Simulation summary

When a tellurium vacancy (V_Te) in ordered Hg0.125Cd0.875Te (space group F-43m) (16e site (0.87, 0.87, 0.87)) is calculated with r2SCAN+rVV10 with HSE06 band edges (remark: further charges may be stable), the transition level (2+/0) above E_v is 0.49 eV and the transition level (2+/0) below E_c is 0.79 eV.

When a defect pair of hafnium incorporated on the aluminum sublattice and hafnium incorporated on the aluminum sublattice (Hf_Al–Hf_Al) in wurtzite AlN (space group P6_3mc) is calculated with HSE06, the double donor level (2+/+) above E_v is 3.59 eV, the double donor level (2+/+) below E_c is 2.00 eV, the donor level (+/0) above E_v is 4.41 eV, the donor level (+/0) below E_c is 1.19 eV, the acceptor level (0/−) above E_v is 5.03 eV and the acceptor level (0/−) below E_c is 0.57 eV.

When Nd on Zn's site in defect chalcopyrite ZnGa2Te4 (space group I-4) is calculated with r2SCAN+rVV10 with HSE06 band edges (remark: 4f levels left out), the donor level (+/0) above E_v is 1.41 eV, the donor level (+/0) below E_c is 0.39 eV, the acceptor level (0/−) above E_v is 1.79 eV and the acceptor level (0/−) below E_c is 0.01 eV.

When selenium incorporated on the arsenic sublattice (Se_As) in TaRuAs (space group F-43m) is calculated with DD-RSH-CAM, the donor level (+/0) above E_v is 1.12 eV and the donor level (+/0) below E_c is 0.00 eV.

When a phosphorus vacancy (V_P) in Cu3P4S3Br3 (space group Pnma) (4c site (0.35, 0.25, 0.56)) is calculated with DD-RSH-CAM (remark: further charges may be stable), the acceptor level (0/−) above E_v is 1.73 eV and the acceptor level (0/−) below E_c is 1.94 eV.

We ran r2SCAN+rVV10 with HSE06 band edges on antisite bismuth on the selenium sublattice (Bi_Se) in YBiSe3 (space group P2_1/m) (2e site (0.75, 0.25, -0.02)) (remark: further charges may be stable) and found that its transition level (3+/0) above E_v is 0.49 eV, its transition level (3+/0) below E_c is 1.43 eV, its acceptor level (0/−) above E_v is 0.77 eV and its acceptor level (0/−) below E_c is 1.15 eV.

When lithium incorporated on the zinc sublattice (Li_Zn) in Cu2ZnGeSe2S2 (space group Pmn2_1) is calculated with r2SCAN with HSE06 band edges, the acceptor level (0/−) above E_v is 0.06 eV and the acceptor level (0/−) below E_c is 1.40 eV.

When a hydrogen interstitial (H_i) in Pb2(BO3)Br (space group P321) is calculated with HSE06, the transition level (+/−) above E_v is 2.85 eV and the transition level (+/−) below E_c is 1.44 eV.